Computed values

Formula, Space group, Functional, Result
ScAg2, #139, r²SCAN, unscreened plasma energy ħω_pl 4.4 eV; rms Fermi velocity √⟨v_F²⟩ 0.62 ×10⁶ m/s; electronic density of states N(EF) for both spin directions 0.36 per eV per atom; dimensionless electron–phonon coupling (EPC) strength λ 0.15; transport e-ph coupling strength (λtr) 0.16; λtr-weighted median phonon energy 14 meV
Cu7Si, Fm-3m, r²SCAN, unscreened plasma energy ħω_pl 6.1 eV; rms Fermi velocity √⟨v_F²⟩ 0.88 ×10⁶ m/s; electron–phonon coupling-weighted log-average phonon energy ħω_log 20 meV; root-mean-square phonon energy ħω_2 weighted by electron–phonon coupling 24 meV; EPC constant λ × second moment of the phonon energy ⟨ω²⟩ 110 meV²; median phonon energy weighted by α²F(ω)/ω 21 meV